Simulation summary

Calculations on Zn4Ga9Al11 (Cmmm) with DFT (r2SCAN) yield a real part of the dielectric constant at a wavelength of 633 nm of -46 and an optical dielectric constant (imaginary part, 633 nm) of 29.